First-principles data

Q: What does DFT (r2SCAN) give for Ta2NbW2Mo4 in C2/m?
A: The unit cell volume (18 atoms) is 295.0 Å³ and the volume per atom is 16.39 Å³.

Q: What does r²SCAN+D3(BJ) give for LaCuTi2O6 in P4/mmm?
A: The unit cell volume (10 atoms) is 114.5 Å³.